DFT results

Within DFT-r2SCAN, SrSnO3 (strontium tin oxide) in R-3, rhombohedral is found to have a cell volume (hexagonal axes) of 441.3 Å³ and a number of formula units Z of 6. Within DFT (LDA), RbY2AgS4 in P-6m2 is found to have a cell volume (8 atoms) of 181.9 Å³. Ag4CaSb2 (silver calcium antimonide) in R-3m, rhombohedral was studied in DFT (LDA), where its cell volume (hexagonal axes, 21 atoms) equals 437.2 Å³ and its volume per atom equals 20.82 Å³. Within PET-MAD-S 1.6 (machine-learned potential), CaF2-type PtAl2 is found to have a cell volume (Z = 4) of 206.9 Å³. Within DFT-PBE, Sc2AlSb3 (scandium aluminum antimonide) in P-6m2, hexagonal is found to have a cell volume (Z = 1) of 152.1 Å³. Ra2ZrTaO6 (radium zirconium tantalum oxide) in P63/mmc, hexagonal was studied in DFT-r2SCAN, where its cell volume equals 606.0 Å³ and its number of formula units Z equals 4. Within PET-MAD-S 1.6 (machine-learned potential), Lu3C2 in P-3m1 is found to have a cell volume of 91.97 Å³, a number of formula units Z of 1 and a volume per atom of 18.39 Å³. Within DFT-r2SCAN, Cu2InSbO6 in R3, rhombohedral is found to have a cell volume (hexagonal axes, 30 atoms) of 335.2 Å³.